First-principles data

## Bi2GeO5 (Cmc21), interstitial Ge
HSE06 results
remark: further charges may be stable
ZPL energy for hole capture by the +3 charge state: 2.41 eV
mean phonon energy ħω for hole capture at q = +3: 39 meV

## Zr2La2O7 pyrochlore, Ce_La
r²SCAN with HSE06 band edges results
ZPL energy for hole capture by the 0 charge state: 2.82 eV
relaxation energy for hole capture in charge state 0: 0.88 eV
mean phonon energy ħω for hole capture at q = 0: 58 meV
HR factor S, lower limit (h⁺ capture, charge state 0): 15.2
classical nonradiative hole-trapping barrier (defect charge 0 before capture): 1.07 eV
emission peak energy for radiative hole capture in charge state 0: 1.94 eV

## SnRhS (#14), Vac_Sn
r²SCAN with HSE06 band edges results
zero-phonon transition energy for electron capture by the q = 0 defect: 0.32 eV
Franck-Condon shift d_FC for capture of an electron by a center of charge 0: 0.06 eV
emission maximum assuming radiative electron capture by a center of charge 0: 0.26 eV
spectral width of the emission at room temperature (e⁻ capture, initial q = 0): 0.14 eV

## C7H6Cl2N4 (P21/c), Cl vacancy, site 4e at 0.21 0.54 0.84
r²SCAN+rVV10 with HSE06 band edges results
zero-phonon transition energy for electron capture by the q = +1 defect: 2.79 eV
Franck-Condon shift d_FC for capture of an electron by a center of charge +1: 0.37 eV
average phonon energy for electron capture in charge state +1: 122 meV
classical electron capture barrier for charge state +1: 3.95 eV
emission maximum assuming radiative electron capture by a center of charge +1: 2.42 eV
spectral width of the emission at room temperature (e⁻ capture, initial q = +1): 0.51 eV

## GeSeS (#14), N_S
r²SCAN+rVV10 with HSE06 band edges results
zero-phonon transition energy for electron capture by the q = 0 defect: 1.71 eV
Franck-Condon shift d_FC for capture of an electron by a center of charge 0: 0.40 eV
average phonon energy for electron capture in charge state 0: 39 meV
lower bound on the electron–phonon coupling strength (Huang–Rhys S) for electron capture at defect charge 0: 10.3
classical electron capture barrier for charge state 0: 1.09 eV
emission maximum assuming radiative electron capture by a center of charge 0: 1.32 eV

## double perovskite NbDySr2O6, La_Sr
r²SCAN with HSE06 band edges results
remark: further charges may be stable
ZPL energy for hole capture by the 0 charge state: 4.33 eV
relaxation energy for hole capture in charge state 0: 0.89 eV
mean phonon energy ħω for hole capture at q = 0: 77 meV
HR factor S, lower limit (h⁺ capture, charge state 0): 11.7
classical nonradiative hole-trapping barrier (defect charge 0 before capture): 3.30 eV
emission peak energy for radiative hole capture in charge state 0: 3.43 eV

## ZnCs3H5 (#140), Gd_Zn
r²SCAN with HSE06 band edges results
ZPL energy for hole capture by the 0 charge state: 2.01 eV
relaxation energy for hole capture in charge state 0: 0.76 eV
mean phonon energy ħω for hole capture at q = 0: 91 meV
classical nonradiative hole-trapping barrier (defect charge 0 before capture): 0.52 eV
emission peak energy for radiative hole capture in charge state 0: 1.26 eV
emission FWHM at room temperature for hole capture in charge state 0: 0.64 eV

## ordered Ge0.5Si0.5O2 (#152), N_O, Wyckoff 6c, x = 0.13, y = 0.72, z = 0.79
r²SCAN with HSE06 band edges results
ZPL energy for hole capture by the -1 charge state: 3.57 eV
relaxation energy for hole capture in charge state -1: 1.20 eV
mean phonon energy ħω for hole capture at q = -1: 84 meV
HR factor S, lower limit (h⁺ capture, charge state -1): 14.3
classical nonradiative hole-trapping barrier (defect charge -1 before capture): 1.17 eV
emission peak energy for radiative hole capture in charge state -1: 2.37 eV

## Ta3O6N (#8), Vac_N, at (0.94, 0, 0.79), Wyckoff 2a
r²SCAN with HSE06 band edges results
remark: further charges may be stable; By its imaginary polar vibration the perfect crystal would distort at 0 K, and these numbers are for the undistorted form
ZPL energy for hole capture by the +2 charge state: 2.49 eV
relaxation energy for hole capture in charge state +2: 1.10 eV
mean phonon energy ħω for hole capture at q = +2: 54 meV
HR factor S, lower limit (h⁺ capture, charge state +2): 20.4
classical nonradiative hole-trapping barrier (defect charge +2 before capture): 0.44 eV
emission peak energy for radiative hole capture in charge state +2: 1.40 eV

## MoSeS (#164), Vac_Se
r²SCAN+rVV10 with HSE06 band edges results
ZPL energy for hole capture by the -1 charge state: 0.81 eV
relaxation energy for hole capture in charge state -1: 0.08 eV
emission peak energy for radiative hole capture in charge state -1: 0.73 eV
emission FWHM at room temperature for hole capture in charge state -1: 0.15 eV

## Sr2P2S6 (P21/c), P vacancy
r²SCAN with HSE06 band edges results
remark: further charges may be stable
zero-phonon transition energy for electron capture by the q = 0 defect: 2.25 eV
Franck-Condon shift d_FC for capture of an electron by a center of charge 0: 1.33 eV
average phonon energy for electron capture in charge state 0: 22 meV
classical electron capture barrier for charge state 0: 0.16 eV
emission maximum assuming radiative electron capture by a center of charge 0: 0.93 eV
spectral width of the emission at room temperature (e⁻ capture, initial q = 0): 0.64 eV

## hexagonal GaInO3, Mg_In
HSE06 results
zero-phonon transition energy for electron capture by the q = 0 defect: 2.51 eV
Franck-Condon shift d_FC for capture of an electron by a center of charge 0: 1.09 eV
average phonon energy for electron capture in charge state 0: 55 meV
lower bound on the electron–phonon coupling strength (Huang–Rhys S) for electron capture at defect charge 0: 19.7
classical electron capture barrier for charge state 0: 0.46 eV
emission maximum assuming radiative electron capture by a center of charge 0: 1.42 eV